DFT results

[PBE] Au (Fm-3m): volume of the unit cell (4 atoms) = 71.64 Å³
[SevenNet-l3i5 (machine-learned potential)] monoclinic NiWO4 (P2/c, monoclinic) (remark: not the ground state): cell volume (12 atoms) = 134.9 Å³